Computed values

At the DFT (r2SCAN) level, tetragonal yttrium orthovanadate in I41/amd, #141 shows a unit cell volume of 319.4 Å³ and a number of atoms in the cell of 24.